Calculated properties

compound  space group  method  G$_H$ [GPa]  aggregate Young's modulus Y (VRH) [GPa]  elastic stiffness constant C$_{11}$ [GPa]  elastic stiffness constant C$_{12}$ [GPa]  elastic stiffness constant C$_{13}$ [GPa]  elastic stiffness constant C$_{33}$ [GPa]
LiCu2SbS4  I-4  PET-OMat-S (machine-learned potential)  22.80  59.80  71.70  43.28  43.54  72.20